Calculated properties

## TaFe₂As₃ [#12]
r2SCAN+rVV10 results
cell volume V: 375.4 Å³
number of formula units Z: 4
volume per atom: 15.64 Å³